LiAl₂NbO₆ (#146) | DFT-r2SCAN | volume of the unit cell (hexagonal axes, 30 atoms) 284.4 Å³
YZr₂N₃ (#139) | AM05 | volume of the unit cell 149.7 Å³ | number of formula units Z 2 | volume per atom 12.48 Å³
BaNbSbO₆ (#149) | DFT-PBEsol | volume of the unit cell (9 atoms) 141.1 Å³
La₂Au₂MgSn (#156) | DFT-PBE | unit-cell volume (6 atoms) 161.0 Å³
FeGa3 (P42/mnm) | DFT-HSE06 | conventional cell volume 247.4 Å³ | number of atoms in the cell 16
TaVN₂ (#38) | SevenNet-0 (machine-learned potential) | unit cell volume (16 atoms) 161.4 Å³ | volume per atom 10.09 Å³
Ge5Si (P2/m) | SevenNet-l3i5 (machine-learned potential) | unit cell volume (Z = 2) 277.2 Å³
Pb₂SbI (#166) | PET-OMAD-S (machine-learned potential) | volume of the conventional unit cell (hexagonal axes, 12 atoms) 415.2 Å³ | volume per atom 34.60 Å³
CaPbTi2O6 (I4mm) | DFT-PBE | unit cell volume 268.3 Å³ | number of formula units Z 2
MoPt₂ (#12) | DFT-r2SCAN | conventional cell volume 90.92 Å³ | number of atoms in the cell 6
Cu₄Mg₂SiGeS₈ (#6) | SevenNet-l3i5 (machine-learned potential) | cell volume 309.6 Å³ | number of formula units Z 1 | volume per atom 19.35 Å³
HfZrS₂Se₂ (#1) | HSE06+D3(BJ) | conventional cell volume 134.0 Å³ | number of atoms in the cell 6
iron monoaluminide (#166) | DFT-r2SCAN (remark: not the ground state) | unit cell volume (hexagonal axes) 78.31 Å³ | number of formula units Z 3
RhLiZnGa (#6) | MACE-MPA-0 (machine-learned potential) | volume of the unit cell (Z = 2) 113.3 Å³ | volume per atom 14.17 Å³
KHBr₂ (#140) | DFT-PBEsol | unit cell volume 430.1 Å³ | number of formula units Z 4
VNbWRu₃ (#99) | PET-MAD-S 1.6 (machine-learned potential) | unit cell volume (6 atoms) 88.37 Å³
As3O3S (R-3) | DFT-r2SCAN | conventional cell volume (hexagonal axes) 737.1 Å³ | number of atoms in the cell 42
Cu₅FeSc₂Ga₃AlO₁₃ (#156) | r²SCAN+U | cell volume V (25 atoms) 284.2 Å³
SrCaTi2O6 (Cmcm) | DFT-r2SCAN | unit cell volume 462.4 Å³ | number of formula units Z 4
M'-yttrium tantalate (#13) | PET-MAD-S 1.6 (machine-learned potential) | volume of the unit cell 147.1 Å³ | number of atoms in the cell 12
Mo₄GaGeC₂ (#187) | r²SCAN-L | volume of the conventional unit cell (Z = 1) 107.5 Å³
PbAs₂Se₂Te₂ (#166) | rVV10 | unit cell volume (hexagonal axes, 21 atoms) 599.3 Å³ | volume per atom 28.54 Å³
Zr2CN (P4/mmm) | PET-OMAD-S (machine-learned potential) | unit cell volume (Z = 1) 48.92 Å³
ScZr4N5 (I4/m) | DFT-r2SCAN | unit-cell volume (Z = 2) 238.2 Å³ | volume per atom 11.91 Å³
Ti8Cu3Ag (P4/mmm) | DFT-r2SCAN | unit cell volume (Z = 1) 188.0 Å³
rubidium tetrathioarsenate (#217) | r²SCAN+rVV10 | unit cell volume (16 atoms) 490.6 Å³
Tl₃TaSe₂S₂ (#42) | HSE06+D3 | volume of the unit cell 904.3 Å³ | number of formula units Z 4
Ca2Ni2In (Immm) | DFT-r2SCAN | volume of the conventional unit cell 208.1 Å³ | number of atoms in the cell 10
NaBiPo₂ (#166) | r²SCAN+rVV10 | conventional cell volume (hexagonal axes, Z = 3) 415.1 Å³
RbPdAuCl₆ (#8) | r²SCAN+rVV10 | conventional cell volume 486.5 Å³ | number of formula units Z 2 | volume per atom 27.03 Å³
SrMg₅P₄ (#164) | DFT-r2SCAN | cell volume (10 atoms) 212.2 Å³ | volume per atom 21.22 Å³
C₃H₉ClSi (#11) | SevenNet-0+D3(BJ) (machine-learned potential) | unit cell volume 287.5 Å³ | number of formula units Z 2